DFT results

K2O2 [P63/mmc] by GGA-PBE -> volume of the unit cell 151.4 Å³, number of formula units Z 2, volume per atom 18.92 Å³
GeSi3 [R3m] by Tersoff (force field) -> volume of the unit cell (hexagonal axes, 48 atoms) 990.9 Å³
TeCl4 [C2/c] by rVV10 -> unit-cell volume (Z = 16) 2333 Å³
Nb2VMo [P4/mmm] by MACE-MPA-0 (machine-learned potential) -> unit cell volume 65.74 Å³, number of atoms in the cell 4
monoclinic Hg2PbO4 [C2/m] by r²SCAN -> cell volume 219.4 Å³, number of atoms in the cell 14
orthorhombic HgTlF3 [Cmcm] by HSE06 -> conventional cell volume 372.6 Å³, number of formula units Z 4
tetragonal BiTiH [P4/nmm] by rev-vdW-DF2 -> cell volume V (Z = 2) 101.0 Å³
orthorhombic ordered Ga2S1.5Te1.5 [Immm] by r²SCAN -> volume of the conventional unit cell 446.0 Å³, number of atoms in the cell 20
orthorhombic Ga3NAs2 [Imm2] by PBE+D3 -> unit cell volume (Z = 2) 226.4 Å³
Ba2LaTaO6 [C2/m] by PET-OMAD-S (machine-learned potential) -> unit cell volume 322.2 Å³, number of atoms in the cell 20
monoclinic SnK2Cl6 by SCAN -> unit cell volume (Z = 2) 503.2 Å³, volume per atom 27.96 Å³
trigonal CdBe5Te6 [P31m] by rMS-RPBEl -> unit cell volume (Z = 1) 296.9 Å³
tetragonal VTi [P4/nmm] by TM -> unit cell volume (Z = 2) 60.82 Å³
monoclinic NbO2 [Cm] by r2SCAN+D3(BJ) -> unit-cell volume 73.61 Å³, number of formula units Z 2
tetragonal Cu4YCaSi4 [P4/mmm] by r²SCAN -> unit-cell volume (10 atoms) 157.6 Å³
monoclinic SnAg3P7 [P21/m] by r²SCAN -> cell volume 441.5 Å³, number of formula units Z 2
cubic AgCs [Fm-3m] by GGA-PBE -> volume of the conventional unit cell (Z = 4) 464.5 Å³, volume per atom 58.06 Å³
serrabrancaite (MnPO4·H2O) by r2SCAN+U -> cell volume 356.4 Å³, number of atoms in the cell 36
trigonal Fe2S3 [P-31c] by PET-OMat-S (machine-learned potential) -> conventional cell volume 287.4 Å³, number of formula units Z 4
Ta4NbIr5 [P4/mmm] by PET-OMat-S (machine-learned potential) -> cell volume V 161.5 Å³, number of formula units Z 1, volume per atom 16.15 Å³
PbPtO2 [Pccm] by r2SCAN+rVV10 -> cell volume (16 atoms) 243.5 Å³
wurtzite Si0.5Ge0.5 by GFN1-xTB (tight binding) -> volume of the conventional unit cell 92.63 Å³, number of atoms in the cell 4
triclinic C18H16N2O4 [P-1] by rVV10 -> cell volume V 372.6 Å³, number of atoms in the cell 40, volume per atom 9.314 Å³
tetragonal Ni6SiAs [P4/mmm] by HSE06 -> unit-cell volume 85.68 Å³, number of formula units Z 1
tetragonal GaBiLa2Br3 [P4/mmm] by GGA-PBE -> volume of the unit cell 242.3 Å³, number of atoms in the cell 7
Mn6BSiGe [P-6] by SOGGA -> unit cell volume (9 atoms) 95.89 Å³
tetragonal Fe2Ca3O6 [I4/mmm] by PBE+U -> volume of the conventional unit cell 282.3 Å³, number of formula units Z 2
rhombohedral Mo2V3 [R-3m] by AM05 -> volume of the conventional unit cell (hexagonal axes) 206.8 Å³, number of formula units Z 3, volume per atom 13.79 Å³
Ba2ZnSi2O7 [P-421m] by r²SCAN -> unit cell volume (24 atoms) 365.3 Å³
hexagonal TaC [P-62m] by LDA -> volume of the unit cell (Z = 3) 70.04 Å³
Hf2Ag3 [P4/nmm] by r²SCAN -> unit cell volume 187.7 Å³, number of formula units Z 2
monoclinic GaZnAgSe3 [Cm] by r²SCAN -> volume of the conventional unit cell 290.0 Å³, number of atoms in the cell 12, volume per atom 24.17 Å³